Calculated properties

We ran r2SCAN meta-GGA on Rb$_2$SiH$_6$ in Fm$\bar{3}$m and found that its net magnetization is 0.00 Bohr magnetons per atom.